Calculated properties

Q: What does PBEsol give for Ca3SSe2 (P-3m1)?
A: The volume of the unit cell (Z = 1) is 146.0 Å³.

Q: What does TPSS give for Mg2PtAl (P63/mmc)?
A: The volume of the unit cell is 143.0 Å³ and the number of atoms in the cell is 8.